| formula | space group | method | remark | result |
|---|---|---|---|---|
| TiCu2Zn | Fm-3m, No. 225 | PBEsol | - | volume of the conventional unit cell 205.9 Å³; number of atoms in the cell 16; volume per atom 12.87 Å³ |
| TaNiCo | P6_3/mmc, No. 194 | PBEsol | - | volume of the unit cell (6 atoms) 75.39 Å³ |
| Rb3Na2MgF9 | P-3m1, No. 164 | r2SCAN | - | unit cell volume (Z = 1) 234.0 Å³ |
| NbSCl | P63mc | vdW-DF-cx | - | unit cell volume (6 atoms) 114.5 Å³; volume per atom 19.08 Å³ |
| scheelite-type YVO4 | - | r2SCAN | - | unit cell volume 283.2 Å³; number of atoms in the cell 24 |
| Tl2Ga2Se3Te | P3m1 | SevenNet-0+D3(BJ) (machine-learned potential) | - | volume of the conventional unit cell 232.1 Å³; number of atoms in the cell 8 |
| InGa4Sb5 | Imm2 | MACE-MPA-0+D3(BJ) (machine-learned potential) | - | volume of the conventional unit cell 596.5 Å³; number of atoms in the cell 20; volume per atom 29.83 Å³ |
| Zr3GeO8 | Pmm2 | rigid-ion Morse (force field) | doubtful: it relaxed to a cell whose proportions differ from the given one's by over 8% | cell volume 134.2 Å³; number of formula units Z 1 |
| InP | - | PBE+D3(BJ) | - | unit cell volume 208.2 Å³; number of atoms in the cell 8 |
| cubic PuAl3 | - | r2SCAN | - | cell volume V 77.16 Å³; number of formula units Z 1; volume per atom 19.29 Å³ |
| MgZr4Co5 | P4/mmm, No. 123 | EAM (force field) | - | unit cell volume 162.9 Å³; number of atoms in the cell 10 |
| KBaFe2Cl8 | P-1, No. 2 | r2SCAN+U+rVV10 | - | unit cell volume (Z = 1) 342.8 Å³ |
| Ag5AuIn2 | I4/mmm | optB88-vdW | - | cell volume (Z = 2) 301.7 Å³; volume per atom 18.85 Å³ |
| Na2La2Zr3O10 | I4/mmm | SevenNet-l3i5+D3(BJ) (machine-learned potential) | - | volume of the unit cell (Z = 2) 503.3 Å³ |
| Ti2Mn2Ir2GaGe | P-4m2 | r2SCAN | - | unit cell volume 115.0 Å³; number of atoms in the cell 8; volume per atom 14.37 Å³ |
| Zr3Ni3Sb4 | I-43d | r2SCAN | - | unit cell volume (Z = 4) 752.8 Å³ |
| In2Al2N3As | P3m1, No. 156 | PBEsol | - | unit cell volume (Z = 1) 125.0 Å³; volume per atom 15.62 Å³ |
| VMoO5 | P4/n, No. 85 | PET-OMat-S (machine-learned potential) | - | unit-cell volume (14 atoms) 204.6 Å³; volume per atom 14.62 Å³ |
| ZrPt2NiGe4 | Pm, No. 6 | PBE | - | unit cell volume 138.4 Å³; number of atoms in the cell 8 |
| Sc2InGaO6 | P-6m2 | SevenNet-0+D3(BJ) (machine-learned potential) | - | volume of the conventional unit cell 121.7 Å³; number of atoms in the cell 10 |
| Li2AuGa | F-43m, No. 216 | r2SCAN+SOC | - | cell volume 233.1 Å³; number of formula units Z 4 |
| pyrite-type SiAs2 | Pa-3, No. 205 | PBEsol | - | volume of the unit cell (12 atoms) 219.4 Å³; volume per atom 18.28 Å³ |
| HfW | Pm-3m, No. 221 | PBE | - | conventional cell volume (Z = 1) 37.12 Å³; volume per atom 18.56 Å³ |
| zincblende BeS | - | r2SCAN | - | unit-cell volume 115.7 Å³; number of atoms in the cell 8; volume per atom 14.47 Å³ |
| Ca3SiO | Imma, No. 74 | r2SCAN | - | cell volume V 415.0 Å³; number of formula units Z 4 |
| InHfZr4N4 | Cm, No. 8 | PET-MAD-S 1.6 (machine-learned potential) | - | cell volume V (20 atoms) 297.7 Å³ |
| Ba4LaAsS4 | I4/m, No. 87 | HSE06+D3 | - | unit-cell volume (Z = 2) 613.8 Å³ |
| Y4PAsSb2 | P2/m | r2SCAN | - | cell volume 213.7 Å³; number of atoms in the cell 8 |
| CaPt2Au3 | P6/mmm, No. 191 | r2SCAN | - | unit cell volume 117.7 Å³; number of atoms in the cell 6 |
| Pb15WS48 | P1, No. 1 | r2SCAN+rVV10 | - | unit cell volume (Z = 1) 1697 Å³ |
| NaLa2CoO6 | P2_1/c, No. 14 | r2SCAN+U | - | unit-cell volume (20 atoms) 248.4 Å³ |
| BiSbSe4 | P1, No. 1 | r2SCAN+rVV10 | - | unit cell volume 1368 Å³; number of formula units Z 8 |